Simulation summary

| Compound | Space group | Case | Functional | Result |
|---|---|---|---|---|
| AlBiSbO6 | P-31c | - | r2SCAN meta-GGA | ΔE_hull 70 meV atom⁻¹; E_coh per atom 4.69 eV atom⁻¹; N(EF) 0.24 per eV per atom; bare Sommerfeld coefficient 5.04 mJ/(mol K²); ρ_calc 7.04 g/cm3; formation enthalpy with spin-orbit coupling -1.798 eV atom⁻¹ |
| VTi2Si2Ge | Cmmm | - | PBEsol+DMFT | Sommerfeld coefficient 10.002 mJ/(mol K²) |
| Sn4ZnRh3Sr2 | P-4m2 | - | r2SCAN meta-GGA | ΔE_hull 75 meV atom⁻¹; E_coh per atom 4.02 eV atom⁻¹; N(EF) 0.63 per eV per atom; bare Sommerfeld coefficient 14.8 mJ/(mol K²); ρ_calc 7.51 g/cm3; formation enthalpy with spin-orbit coupling -0.576 eV atom⁻¹ |
| SrTiH4 | R-3m | at 8 GPa | PBEsol+DMFT | Sommerfeld coefficient 6.270 mJ/(mol K²) |